Simulation summary

perovskite KCuF3 in I4/mcm | BLYP | volume of the unit cell (Z = 4) 295.2 Å³
tetragonal Fe$_{2}$Ni$_{3}$Cu in No. 123 | r2SCAN | volume of the unit cell 66.57 Å³ | number of formula units Z 1 | volume per atom 11.09 Å³
trigonal GaB$_{2}$N$_{2}$P in No. 156 | PET-OMat-S (machine-learned potential) | volume of the unit cell 59.21 Å³ | number of atoms in the cell 6
GeHf5N8 in Pm | SevenNet-0 (machine-learned potential) | volume of the unit cell (Z = 1) 214.4 Å³ | volume per atom 15.32 Å³